Calculated properties

We ran PBEsol on Cd$_{2}$Se$_{3}$TeZn$_{2}$ (space group C2) and found that its cell volume is 423.8 Å³ and its number of formula units Z is 2.

When RbCuBr3Cl (space group C2) is calculated with r²SCAN+rVV10, the cell volume is 701.8 Å³ and the number of formula units Z is 4.

When LiNaNb$_{2}$O$_{6}$ (space group R32) is calculated with SevenNet-0 (machine-learned potential), the cell volume (hexagonal axes) is 355.0 Å³ and the number of formula units Z is 3.

We ran PBEsol on GeLi$_{2}$Se$_{6}$W (space group R3) and found that its cell volume (hexagonal axes, Z = 3) is 655.3 Å³.

When D022 Al$_{3}$Ta (space group I4/mmm) is calculated with PBEsol, the cell volume is 124.8 Å³, the number of atoms in the cell is 8 and the volume per atom is 15.60 Å³.

We ran r2SCAN on AlGeRe (space group I4mm) and found that its cell volume is 85.32 Å³ and its number of atoms in the cell is 6.

We ran PET-OMat-S (machine-learned potential) on monoclinic NaNiO$_{2}$ and found that its cell volume (8 atoms) is 81.83 Å³ and its volume per atom is 10.23 Å³.

When ILa$_{2}$Ni$_{2}$ (space group C2/m) is calculated with r²SCAN+rVV10, the cell volume is 258.8 Å³ and the number of atoms in the cell is 10.